{"formula": "SbBrF2", "sg": "Pca2_1", "xc": "r2SCAN+D4", "cell volume (16 atoms) [Å³]": 360.0}
{"formula": "AuZr", "sg": "P4/nmm", "xc": "r2SCAN", "cell volume (Z = 2) [Å³]": 79.68}